1. VW2C2 (Immm): r²SCAN density 13.20 g/cm³, mean distance to the nearest neighbour 2.079 Å, lattice constant a 2.950 Å, lattice constant b 4.281 Å, lattice constant c 8.816 Å, mean distance from the V site to its 4 nearest neighbours 2.058 Å
2. VCr4Ga (C2/m): r²SCAN + spin-orbit coupling orbital moments (spins along b, V) -0.021 μB